{"compound": "Li2TeS3", "space_group": "P21/c, monoclinic", "method": "r2SCAN", "strongest infrared line [cm-1]": 311, "strongest infrared line's intensity [km/mol]": 513, "total infrared intensity [km/mol]": 2782, "highest polar longitudinal frequency [cm-1]": 389}
{"compound": "Pb3GeO5", "space_group": "P21, monoclinic", "method": "r2SCAN", "strongest infrared line [cm-1]": 663, "strongest infrared line's intensity [km/mol]": 873, "total infrared intensity [km/mol]": 7201, "highest polar longitudinal frequency [cm-1]": 765}
{"compound": "Sr2CaS3", "space_group": "Immm", "method": "r2SCAN+rVV10 and r2SCAN", "strongest infrared line [cm-1]": 200, "strongest infrared line's intensity [km/mol]": 529, "total infrared intensity [km/mol]": 2281, "highest polar longitudinal frequency [cm-1]": 317}
{"compound": "NaHF2", "space_group": "Pnnm", "method": "r2SCAN", "strongest infrared line [cm-1]": 1511, "strongest infrared line's intensity [km/mol]": 1981, "total infrared intensity [km/mol]": 4412, "highest polar longitudinal frequency [cm-1]": 1966}